Compound  Space group  Theory  Computed band gap [eV]
Ga2CS  P-4m2  HISS  1.45